compound & symmetry & functional & max. atomic moment [μ_B] & saturation magnetization [T] & absolute value of the spin polarization at E$_{F}$ [%] & ferromagnetic stabilization energy relative to the lowest competing magnetic order [meV per magnetic atom] \\
\hline
FeCaLiAs$_{2}$ & P2$_{1}$/c, No. 14 & DFT (PBEsol) & 2.48 & 0.00 & 0.0 & -277 \\